DFT results

* C28H36O2S4Si2 (space group P-1): r2SCAN+rVV10 nearest neighbours (H–C) 1.08 Å, nearest neighbours (C–O) 1.21 Å, nearest neighbours (C–C) 1.38 Å, nearest neighbours (C–S) 1.72 Å, nearest neighbours (Si–C) 1.87 Å
* CrFeSb (space group F-43m): r2SCAN nearest neighbours (Cr–Fe) 2.61 Å, nearest neighbours (Fe–Sb) 2.61 Å
* ditungsten boride (W₂B) (space group #140): r2SCAN nearest neighbours (B–B) 2.38 Å, nearest neighbours (W–B) 2.38 Å
* VW4Mo2 (space group P-1): r2SCAN nearest neighbours (V–Mo) 2.69 Å, nearest neighbours (V–W) 2.70 Å, nearest neighbours (W–Mo) 2.70 Å
* Mg₈CuAu₂ (space group #12): r2SCAN nearest neighbours (Mg–Cu) 2.66 Å, nearest neighbours (Mg–Au) 2.73 Å
* Mg₂In₅Bi₅ (space group #12): r2SCAN+rVV10 nearest neighbours (Mg–Bi) 2.97 Å, nearest neighbours (In–Bi) 3.00 Å
* LaScO3 (space group R-3c): r2SCAN nearest neighbours (Sc–O) 2.09 Å, nearest neighbours (La–O) 2.36 Å
* Au6ZnSn2 (space group Cmmm): r2SCAN nearest neighbours (Au–Zn) 2.56 Å, nearest neighbours (Au–Sn) 2.90 Å
* cubic Mg₃B₇O₁₃Br boracite: r2SCAN nearest neighbours (B–O) 1.43 Å, nearest neighbours (Mg–O) 2.03 Å, nearest neighbours (Mg–Br) 3.02 Å
* TlAl₃S₅ (space group #12): r2SCAN nearest neighbours (Al–S) 2.30 Å, nearest neighbours (Tl–S) 3.13 Å
* FrMn(HSO4)(SO4)·2H2O (space group P1): r2SCAN+U nearest neighbours (H–O) 0.97 Å, nearest neighbours (S–O) 1.45 Å, nearest neighbours (Mn–O) 2.15 Å, nearest neighbours (Fr–O) 3.13 Å
* MgTi₂In₂ (space group #127): r2SCAN nearest neighbours (Ti–In) 2.79 Å, nearest neighbours (Mg–In) 3.00 Å
* Ac3Bi2Te (space group Immm): r2SCAN+rVV10 nearest neighbours (Ac–Bi) 3.38 Å, nearest neighbours (Ac–Te) 3.40 Å
* YRuRhGe2 (space group I-4m2): r2SCAN nearest neighbours (Rh–Ge) 2.43 Å, nearest neighbours (Ru–Ge) 2.43 Å, nearest neighbours (Y–Ge) 3.21 Å
* C12H8O3S (space group P-1): r2SCAN+rVV10 nearest neighbours (C–H) 1.08 Å, nearest neighbours (C–O) 1.36 Å, nearest neighbours (C–C) 1.38 Å, nearest neighbours (O–S) 1.45 Å
* SrNi₄Sb₂ (space group #166): r2SCAN nearest neighbours (Ni–Ni) 2.42 Å, nearest neighbours (Ni–Sb) 2.51 Å, nearest neighbours (Sr–Sb) 3.29 Å
* VAu₃Al (space group #2): r2SCAN nearest neighbours (V–V) 2.61 Å, nearest neighbours (Au–Al) 2.67 Å
* CaInBi₂ (space group #123): r2SCAN+rVV10 nearest neighbours (Bi–Bi) 3.14 Å, nearest neighbours (Ca–In) 3.30 Å
* HfMnRhPt (space group #119): r2SCAN nearest neighbours (Hf–Pt) 2.76 Å, nearest neighbours (Hf–Rh) 2.76 Å, nearest neighbours (Mn–Rh) 2.76 Å
* BaPd₂In₂ (space group #139): r2SCAN nearest neighbours (Pd–In) 2.71 Å, nearest neighbours (Ba–Pd) 3.50 Å
* MgAuF₆ (space group #148): r2SCAN nearest neighbours (Mg–F) 1.99 Å, nearest neighbours (Au–F) 2.01 Å
* Na6HCl5 (space group C2/m): r2SCAN nearest neighbours (Na–H) 2.63 Å, nearest neighbours (Na–Cl) 2.75 Å
* Mn₃B₂ (space group #127): r2SCAN nearest neighbours (B–B) 1.82 Å, nearest neighbours (Mn–B) 2.19 Å
* CsAuI₄O₁₂ (space group #2): r2SCAN nearest neighbours (I–O) 1.78 Å, nearest neighbours (Au–O) 1.99 Å, nearest neighbours (Cs–O) 3.06 Å